Calculated properties

* AgAlGeSe3S (P1): PBEsol cell volume 165.2 Å³, number of atoms in the cell 7
* alpha-Cs3Sb2Cl9 (No. 150): SCAN unit cell volume (14 atoms) 465.1 Å³
* ordered LiTa0.5Nb0.5O3 (No. 146): PBE volume of the conventional unit cell (hexagonal axes) 325.5 Å³, number of atoms in the cell 30
* 3R beta-CuCNS (R3m): r2SCAN unit cell volume (hexagonal axes, Z = 3) 203.3 Å³, volume per atom 16.94 Å³
* Mo3Sb (Pm-3n): r2SCAN unit cell volume (8 atoms) 132.2 Å³, volume per atom 16.53 Å³
* Sn3SiC4 (No. 215): SevenNet-l3i5 (machine-learned potential) unit cell volume 117.7 Å³, number of formula units Z 1
* NiPt3Si4 (No. 6): r2SCAN unit-cell volume 114.6 Å³, number of formula units Z 1
* Ca7LaNi4Co4N8 (Pmm2): r2SCAN unit cell volume 361.9 Å³, number of formula units Z 1
* HoRh3Ni3Si4 (No. 187): PBE unit cell volume 150.8 Å³, number of atoms in the cell 11
* MoV3Se8 (No. 12): r2SCAN cell volume 479.5 Å³, number of atoms in the cell 24
* LiNO2 (No. 44): LDA unit cell volume (Z = 2) 75.41 Å³, volume per atom 9.426 Å³
* Ti4Rh2Pt2CuAg3Al4 (No. 121): PET-OMat-S (machine-learned potential) cell volume V 492.2 Å³, number of formula units Z 2
* Sc3PdAl3Ge2 (P-62m): r2SCAN volume of the unit cell (Z = 1) 157.2 Å³
* chalcopyrite CdSnAs2 (No. 122): optB88-vdW cell volume V 469.6 Å³, number of formula units Z 4, volume per atom 29.35 Å³
* TiPdIn (P-62m): PBEsol unit-cell volume 152.7 Å³, number of formula units Z 3
* chalcostibite CuSbS2 (No. 62): rev-vdW-DF2 volume of the unit cell 333.9 Å³, number of atoms in the cell 16
* ordered Ba0.5Sr0.5MgSe0.5S1.5 (No. 25): PBEsol unit cell volume 195.9 Å³, number of atoms in the cell 8, volume per atom 24.48 Å³
* PbSiGe2 (No. 156): PET-OMAD-S (machine-learned potential) cell volume 208.2 Å³, number of formula units Z 2, volume per atom 26.03 Å³
* HfCu3 (No. 221): optB88-vdW unit cell volume 58.51 Å³, number of formula units Z 1
* FeIn (Cmmm): PET-OMat-S (machine-learned potential) unit cell volume 220.3 Å³, number of formula units Z 6
* rutile HfO2 (P42/mnm): PBEsol unit-cell volume (6 atoms) 75.28 Å³
* WMoCo2 (No. 65): LAK unit cell volume 106.5 Å³, number of formula units Z 2
* PdPtNi2 (No. 166): EAM (force field) cell volume V (hexagonal axes) 154.6 Å³, number of formula units Z 3
* IrCu7 (No. 47): PBEsol unit cell volume (Z = 1) 94.01 Å³, volume per atom 11.75 Å³
* Nb3CN2 (No. 8): BLYP unit-cell volume 140.9 Å³, number of formula units Z 2
* ScSb5Se3Te6 (No. 8): rVV10 unit cell volume 952.8 Å³, number of atoms in the cell 30
* Cu3AuAg2In4Sn2 (No. 42): r2SCAN unit cell volume (Z = 4) 997.9 Å³
* WSSe (No. 164): GFN1-xTB (tight binding) unit-cell volume (Z = 2) 107.7 Å³
* rock salt HfN: LDA conventional cell volume (8 atoms) 88.96 Å³
* ZrNb5N6 (No. 65): PET-MAD-S 1.6 (machine-learned potential) unit cell volume (24 atoms) 266.5 Å³
* La2MgAu4Sn3 (No. 115): r2SCAN unit-cell volume (10 atoms) 238.9 Å³, volume per atom 23.89 Å³
* ZrWS3Se (No. 156): rev-vdW-DF2 conventional cell volume (6 atoms) 122.5 Å³